DFT results

Crystal, Symmetry, Theory, Result
BC2V6, R-3, r²SCAN-L, "cell volume (hexagonal axes, 27 atoms) 298.0 Å³"
berndtite (stannic sulfide), P3̄m1, PBE+D3, unit cell volume 69.48 Å³; number of formula units Z 1
Na₃NiF₆ (sodium hexafluoronickelate(III)), P2₁/m, r²SCAN+U, cell volume 239.6 Å³; number of formula units Z 2
ScPd₂Pb, Fm3̄m, MACE-MPA-0 (machine-learned potential), volume of the unit cell (Z = 4) 298.7 Å³; volume per atom 18.67 Å³
Zn₂SiF₈, C2/m, PET-MAD-S 1.6+D3(BJ) (machine-learned potential), cell volume 234.2 Å³; number of formula units Z 2
YScLa₂O₆, P3̄m1, DFT (PBEsol), unit cell volume (Z = 1) 158.3 Å³
ScNbN₂O, Cmmm, DFT (PBE), unit cell volume (Z = 4) 330.1 Å³
Sr₄Ta₂O₉, P3̄c1, r2SCAN meta-GGA, unit-cell volume (30 atoms) 458.1 Å³; volume per atom 15.27 Å³